First-principles data

Ba$_2$Sr$_4$N$_3$H$_3$ (Cm) by r2SCAN+rVV10 -> magnetic moment 0.00 μB/formula unit
monoclinic Bi3MnWO9 (No. 4) by PBE+U (remark: another spin order may be lower) -> magnetic moment 4.00 μB/formula unit
VFeSb (P6$_3$/mmc) by hybrid DFT (HSE06) (remark: doubtful; other calculations of this phase find no net moment) -> magnetic moment 4.03 μB/formula unit
CuCoCr4S8 (F-43m) by DFT (r2SCAN) -> magnetic moment 8.23 μB/formula unit
Mg$_2$PN$_3$ (Cc) by DFT (r2SCAN) -> magnetic moment 0.00 μB/formula unit
rocksalt RbF by DFT (r2SCAN) -> magnetic moment 0.00 μB/formula unit
Ti$_2$AgAl$_3$ (P6$_3$/mmc) by hybrid DFT (HSE06) (remark: another spin order may be lower) -> magnetic moment 1.79 μB/formula unit
Hf$_3$TaMn$_2$Au$_{18}$ (I4mm) by N12 (remark: another spin order may be lower) -> magnetic moment 8.37 μB/formula unit
Ta$_2$TiVO$_8$ (Cm) by DFT (PBEsol) (remark: another spin order may be lower) -> magnetic moment 2.52 μB/formula unit
RuAg$_3$Co$_2$ (P3m1) by DFT (r2SCAN) (remark: another spin order may be lower) -> magnetic moment 5.07 μB/formula unit
PbO (Cmc21) by HSE06+D3 -> magnetic moment 0.00 μB/formula unit
VCo$_6$Sn$_2$Ge$_4$ (P6/mmm) by DFT (PBE) (remark: another spin order may be lower) -> magnetic moment 2.13 μB/formula unit
Mn$_3$Ga$_2$VO$_8$ (C2/m) by DFT (r2SCAN) (remark: another spin order may be lower) -> magnetic moment 3.65 μB/formula unit
Ag2ReCl6 (Fm-3m) by WC (remark: other calculations of this phase find no net moment) -> magnetic moment 3.00 μB/formula unit
AlGeTe$_3$ (P-3m1) by r2SCAN+D4 -> magnetic moment 0.00 μB/formula unit
CuBr (Fddd) by DFT (r2SCAN) -> magnetic moment 0.00 μB/formula unit